According to r²SCAN, a (101) slab of CoFeSi2 in No. 11 has a work function of 5.0 eV.
At the r2SCAN+rVV10 level, a (010) slab of SnBa3P3 in No. 14 (Sn-terminated, with P beneath) shows a work function of 3.4 eV.
According to r²SCAN, a (100) slab of A15 SnMo3 in No. 223 (terminated by half a plane of Mo, with Mo2Sn beneath) has a work function of 4.3 eV.
According to r²SCAN, a (01-14) slab of Ti6Ge2C in No. 164 has a work function of 3.9 eV.
According to r²SCAN, a (110) slab of L21 InFeCo2 has a work function of 4.6 eV.
At the r²SCAN level, a (100) slab of alpha-PdTi shows a work function of 4.2 eV.
According to r²SCAN, a (001) slab of Ir3Rh3V2 in No. 38 (terminated by 2 Rh, with VRh beneath) has a work function of 4.8 eV.
At the r²SCAN level, a (10-10) slab of AlNb2C MAX phase in No. 194 (terminated by half a plane of C, with Nb2Al beneath) shows a work function of 4.5 eV.
At the HSE12s level, the (010) surface of Ba2RuO2Se2 in C2/m (6.0 Å film) shows a work function of 3.2 eV.
According to r²SCAN, a (100) slab of GaIn2Sc3 in No. 123 (terminated by 3 Sc, with In2Ga beneath) has a work function of 3.1 eV.
At the HSE03 level, the (110) surface of Y4ScAg5 in P4/mmm (9.9 Å film) shows a work function of 3.3 eV.
At the r²SCAN level, a (11-21) slab of Ga2Ho in No. 191 shows a work function of 4.1 eV.
At the r²SCAN level, a (001) slab of CoEr3Si3 in No. 12 (Si-terminated, with Er beneath) shows a work function of 3.2 eV.
According to r2SCAN+rVV10, a (210) slab of Ir2As in No. 225 has a work function of 5.3 eV.
According to r²SCAN, a (213) slab of CoFe4V in No. 123 has a work function of 4.1 eV.
According to r2SCAN+rVV10, the (111) surface of MnFeGa2 in I4/mmm has a work function of 4.4 eV.